Simulation summary

## NpH3 in P-3m1
MACE-MPA-0 (machine-learned potential) results
remark: doubtful
bulk modulus K: 76 GPa

## BaNi2Ga9 in P6/mmm
DFT-r2SCAN results
electronic density of states at the Fermi level N(E_F): 0.34 per eV per atom

## CaLa2Te4 in P2/m
r2SCAN+rVV10 results
zz component of the Ca electric-field-gradient tensor in its principal axis system: -1.06 ×10²¹ V/m²
EFG asymmetry parameter η at the Ca site: 0.09
magnitude of the Ca quadrupole coupling constant: 1.05 MHz
highest ν_NQR(Ca): 0.224 MHz

## ordered CaRhGe0.5Si0.5 in P4mm
DFT-r2SCAN results
C11: 167 GPa
C12: 61.3 GPa
C13: 45.8 GPa
C33: 82.0 GPa
C44: 43.2 GPa
C66: 91.6 GPa

## TiP2S6 in Fdd2
DFT-r2SCAN results
position of the strongest infrared absorption band: 287 cm^-1
absolute infrared intensity of the most intense band: 966 km/mol
IR intensity summed over all modes: 5004 km/mol
highest polar LO phonon frequency: 618 cm^-1

## C5H8N2O3 in P2_1
r2SCAN+rVV10 results
B/G ratio: 2.62
longitudinal wave speed c_L: 4.27 km s⁻¹
shear sound velocity: 2.15 km s⁻¹
mean acoustic wave velocity: 2.41 km s⁻¹
Debye temperature θ_D: 357 K
minimum phonon thermal conductivity: 1.2 W/(m·K)

## CaHfGe2O7 in C2
DFT-r2SCAN results
bulk modulus B: 128 GPa

## RbBe2F5 in C2, holes
HSE06 + SOC results
remark: The holes are so heavy that they may hop rather than move in bands, which the calculation assumes
Seebeck coefficient (1e+18 cm⁻³ doping, 300 K): 803 uV/K
Seebeck coefficient (1e+19 cm⁻³ doping, 300 K): 604 uV/K
Seebeck coefficient (1e+20 cm⁻³ doping, 300 K): 408 uV/K
Seebeck coefficient (1e+21 cm⁻³ doping, 300 K): 219 uV/K

## ordered In0.25Al0.75P0.25Sb0.75 in R3m
DFT-r2SCAN results
volume per atom: 28.5 Å^3/atom

## Mg3Fe3(PO4)4 in P1
DFT-HSE06 results
theoretical smallest direct gap: 3.95 eV

## ordered BaHf0.5Ti0.5Se3 in R-3m
r2SCAN+rVV10 results
electronic density of states at the Fermi level N(E_F): 0.038 per eV per atom

## Sr2Ag2Zn3 in C2/m
DFT-r2SCAN results
closest Zn–Zn contact distance: 2.45 Å
closest Ag–Zn contact distance: 2.68 Å
closest Sr–Ag contact distance: 3.26 Å

## ordered Mg0.25Cd0.25Zn0.5Te in Fmm2
DFT-HSE06 results
volume per atom: 31.7 Å^3/atom

## Nd2OSeF2 in P6_3/m
DFT-r2SCAN results
bulk modulus B: 88.8 GPa

## Cu3F8 in P2_1/c
r2SCAN shifted to the HSE06 gap results
theoretical offset of the absorption onset above the band gap: 0.04 eV
direct absorption edge (α = 10 μm⁻¹): 2.53 eV
optical absorption coefficient for vertical transitions at a wavelength of 589 nm: 0.00 per μm
ideal solar cell efficiency η (thickness L = 0.5 μm, direct absorption): 12.2 %

## CrWF6 in R-3
r2SCAN+U results
avg. Bader vol. (Cr): 7.5 Å3
avg. Bader vol. (W): 13.7 Å3
avg. Bader vol. (F): 13.7 Å3

## GdP5(10-1) in P2_1/m, outermost layer P, subsurface GdP2, from the bulk band edges
DFT-HSE06 results
E_vac − E_CBM: 4.51 eV

## LaPtO3 in Pbcm, at 300 K
DFT-r2SCAN results
phononic part of the thermal conductivity: 4.7 W/(m·K)
k_L (no isotope scattering): 4.8 W/(m·K)
lattice thermal conductivity at a grain size of 100 nm: 3.3 W/(m·K)
phonon thermal diffusivity D_ph: 2.1 mm²/s
constant-volume heat capacity: 2.26 MJ/(m³ K)
C_v-weighted anharmonic phonon linewidth as % of frequency: 2.4

## MnF2 in Pbcn
r2SCAN+U results
electron effective mass for density of states calculations: 0.52 m_e
conduction band effective density of states N_c at 300 K: 9.4e+18 cm^-3
energy difference from the first conduction band to the next with the same spin: 1.83 eV
hole mass: 9.7 m_e
hole density-of-states effective mass: 16 m_e
valence band effective density of states N_v at 300 K: 1.6e+21 cm^-3

## Mg2TiIr5B2 in P4/mbm, mobile electrons
r2SCAN + SOC results
remark: The undoped crystal's own electrons and holes change the coefficient by 10 μV/K or more up to 10²¹ per cm³ at 300 K, up to 10²¹ at 600 K and up to 10²¹ at 900 K, and the second set's often at heavier doping and lower temperature too. Those values, of which some even have their sign reversed, hang on the overlap, and on giving electrons and holes the same relaxation time. r2SCAN can close a real gap
Seebeck coefficient (1e+18 cm⁻³ doping, 600 K): 11 uV/K
Seebeck coefficient (1e+19 cm⁻³ doping, 600 K): 11 uV/K
Seebeck coefficient (1e+20 cm⁻³ doping, 600 K): 11 uV/K
Seebeck coefficient (1e+21 cm⁻³ doping, 600 K): 10 uV/K

## La3Sb5O12 in I-43m
DFT-r2SCAN results
distance to the convex hull: 0.0 meV atom⁻¹
atomization energy per atom: 5.30 eV/atom
theoretical density: 5.77 g/cm^3
formation energy with SOC: -2.359 eV/atom

## Sr2BiZnO5 in Cmc21
DFT-r2SCAN results
zz component of the Bi electric-field-gradient tensor in its principal axis system: 8.60 ×10²¹ V/m²
EFG asymmetry parameter η at the Bi site: 0.49
magnitude of the Bi quadrupole coupling constant: 87.7 MHz
highest ν_NQR(Bi): 14.3 MHz
zz component of the Zn electric-field-gradient tensor in its principal axis system: 8.98 ×10²¹ V/m²
EFG asymmetry parameter η at the Zn site: 0.22

## CrRu8 in I4/mmm
GFN1-xTB (tight binding) results
bulk modulus K: 219 GPa

## hexagonal Sr(0001) grown on rhombohedral Bi2Te3(0001)
r2SCAN+rVV10 results
remark: this method failed a lab check: work of separation
W_sep: 1.26 J/m^2